DFT results

DFT (PBEsol) gives monoclinic BrCl$_2$Na$_3$ (C2/m) a cell volume (12 atoms) of 280.4 Å³.
r2SCAN+D3(BJ)-ATM gives trigonal C$_6$Si$_5$Ti (P3m1) a unit cell volume of 128.4 Å³, a number of formula units Z of 1 and a volume per atom of 10.70 Å³.
SevenNet-l3i5 (machine-learned potential) predicts that HfRuSi2 (Pmma) has a cell volume V (8 atoms) of 126.7 Å³ and a volume per atom of 15.84 Å³.
DFT (r2SCAN) predicts that hexagonal Ba$_5$CdPb$_3$ (P6$_3$/mcm) has a conventional cell volume (18 atoms) of 746.5 Å³.
DFT (PBEsol) predicts that Mg2HgZn3Te6 (P3m1) has a unit cell volume (Z = 1) of 369.0 Å³ and a volume per atom of 30.75 Å³.
PET-OMAD-S (machine-learned potential) predicts that orthorhombic GeSc$_3$Te$_2$ (Immm) has a cell volume of 276.9 Å³, a number of formula units Z of 2 and a volume per atom of 23.08 Å³.
r2SCAN+rVV10 gives Ti2NbB4Cl2 (P-3m1) a unit cell volume of 108.1 Å³, a number of formula units Z of 1 and a volume per atom of 12.01 Å³.
HSE06+D3 predicts that triclinic C$_{10}$H$_6$Cl$_2$N$_2$S$_2$ (P$\bar{1}$) has a unit cell volume of 572.4 Å³ and a number of formula units Z of 2.
hybrid DFT (HSE06) gives tetragonal CuLaTe (P4/nmm) a unit-cell volume of 168.9 Å³ and a number of formula units Z of 2.
DFT (PBE) gives cubic CoSiW$_2$ (F$\bar{4}$3m) a cell volume of 222.9 Å³ and a number of formula units Z of 4.
PET-OMat-S (machine-learned potential) predicts that hexagonal GeRuSi (P$\bar{6}$2m) has a unit-cell volume (Z = 3) of 133.9 Å³.
DFT (PBEsol) predicts that orthorhombic AsBa$_2$La$_2$Sb (Cmcm) (remark: doubtful: it relaxed to a cell whose proportions differ from the given one's by over 8%) has a unit-cell volume of 823.0 Å³, a number of formula units Z of 4 and a volume per atom of 34.29 Å³.
PET-MAD-S 1.6 (machine-learned potential) predicts that orthorhombic Au$_3$Cu$_2$Sn (Cmmm) has a volume of the conventional unit cell (12 atoms) of 198.2 Å³ and a volume per atom of 16.52 Å³.
MACE-MPA-0 (machine-learned potential) gives Ba4SnZr5O15 (Cmmm) a unit cell volume of 764.1 Å³ and a number of formula units Z of 2.
r2SCAN+rVV10 gives rhombohedral Ba$_9$O$_{24}$Si$_6$Y$_2$ (R$\bar{3}$) a volume of the unit cell (hexagonal axes, 123 atoms) of 1910 Å³.
DFT (PBE) gives silicon-II a unit cell volume (4 atoms) of 61.42 Å³ and a volume per atom of 15.35 Å³.